First-principles data

Task: estimate the r²SCAN result for Ba2Ir3O8 [R-3m, no. 166].
Answer: energy of formation -1.54 eV per atom

Task: estimate the r2SCAN+D4 result for BiSb3Te6 [R-3m, no. 166].
Answer: density 6.60 g/cm³ and energy above competing phases -4 meV/atom

Task: estimate the r2SCAN + spin-orbit coupling result for hole-type charge carriers in YAlS3 [Pnma, no. 62].
Answer: Seebeck coefficient at 600 K (doping 1e+18 per cm³) 614 μV/K, Seebeck coefficient at 600 K (doping 1e+19 per cm³) 418 μV/K, Seebeck coefficient at 600 K (doping 1e+20 per cm³) 235 μV/K and Seebeck coefficient at 600 K (doping 1e+21 per cm³) 96 μV/K

Q: What does r²SCAN give for nadorite (PbSbO2Cl)?
A: The isochoric specific heat at 298 K is 0.277 J/(g K).